compound, space group, theory, "relative contribution of phonon coherences to the lattice thermal conductivity at 300 K (BTE, r2SCAN+U) [%]", "mean relative phonon linewidth at 300 K (BTE, r2SCAN+U) [%]"
monoclinic Cl1 Gd1 Mo1 O4, No. 12, Boltzmann equation in r2SCAN+U, 16.38, 4.26